Calculated properties

Al2Ge2O7 (Fdd2) was studied in r²SCAN, where its bulk modulus equals 144 GPa.